DFT results

DFT-r2SCAN predicts that V1 Zn2 in I4/mmm has a reflectivity for light of wavelength 450 nm of 55 %, a reflectivity for light of wavelength 550 nm of 56 %, a reflectivity for light of wavelength 633 nm of 55 % and a reflectivity for light of wavelength 650 nm of 56 %.
DFT-r2SCAN predicts that TlNiPaS3 in Cmcm has an electron effective mass m* of 8.10 m_0.
DD-RSH-CAM gives a H interstitial in MgAgAs-type ScAuSn a (0/-1) thermodynamic transition level above the valence band edge of 0.03 eV and a (0/-1) thermodynamic transition level below the conduction band edge of 0.09 eV.
DFT-r2SCAN predicts that Cd2Hg3S5 in R3m has a ΔHf of -0.47 eV per atom.
DFT-HSE06 gives TlPuO3 in Fd-3m a calculated Eg (direct) of 1.59 eV.
DFT-r2SCAN gives cubic spinel Zn2GeO4 in Fd-3m a Bader partial charge averaged over Zn sites of 1.39 e, a Bader partial charge averaged over Ge sites of 2.43 e and a Bader partial charge averaged over O sites of -1.30 e.
r²SCAN+rVV10 predicts that Ba1 O1 S1 Sn1 in Pbcm has a S quadrupolar coupling magnitude of 14.7 MHz and a S NQR frequency ν_NQR (highest line) of 7.34 MHz.
DFT-r2SCAN gives TbFe2Al in P-3m1 a ΔHf of -0.18 eV per atom.
DFT-PBEsol gives fluorite-type SrCl2 (remark: without LO-TO splitting) a maximum zone-center phonon frequency (no LO-TO splitting) of 180 cm⁻¹.
r²SCAN+SOC gives BaSn2S3 in P21/m a largest principal value of the undoped σ/τ tensor at 900 K of 0.00082 ×10¹⁸ per Ω m s, a σ/τ (no doping, second principal direction, T = 900 K) of 0.00034 ×10¹⁸ per Ω m s and an undoped electrical conductivity over relaxation time along the third principal axis at 900 K of 0.00020 ×10¹⁸ per Ω m s.
DFT-r2SCAN predicts that Pd8In2Se in P4/mmm has a volume of 16.3 Å³/atom.
phonons at Γ and the response to a field (r²SCAN) predicts that Ag2 Ge1 Mg1 O4 in I-4 has a zero-frequency dielectric constant ε(0) given to AMSET of 9.7 and an effective polar-mode energy Epo of 38 meV.